G0W0 from PBEsol predicts that Mn3CoNi2 (P-3m1) has a lifetime of electrons at 2 eV by G0W0 from PBEsol of 4.2 fs, an inelastic mean free path of electrons at 2 eV by G0W0 from PBEsol of 1.4 nm, an inelastic mean free path of electrons at 5 eV by G0W0 from PBEsol of 0.9 nm, a lifetime of holes at 2 eV by G0W0 from PBEsol of 4.6 fs, an inelastic mean free path of holes at 2 eV by G0W0 from PBEsol of 0.7 nm and a ratio of majority to minority electrons' paths at 2 eV by G0W0 from PBEsol of 15.9.